Computed values

Calculations on ScRu3Al2 (Cmmm) with r2SCAN yield a Fermi-level density of states of 0.83 per eV per atom.
With r2SCAN, we obtain for PrRhSn (P-62m) a Fermi-level density of states of 0.79 per eV per atom.